[r2SCAN+SOC] Rb2ThSnS4 [P2/m]: cell volume (Z = 1) = 238.3 Å³
[r2SCAN] AuAg2In2 [Fmm2, no. 42]: unit cell volume (Z = 4) = 400.6 Å³, volume per atom = 20.03 Å³
[r2SCAN] MgCu4In [F-43m, no. 216]: unit cell volume = 341.3 Å³, number of formula units Z = 4
[PBEsol] In4Al3As4Sb3 [R3m, no. 160]: volume of the conventional unit cell (hexagonal axes, 42 atoms) = 1199 Å³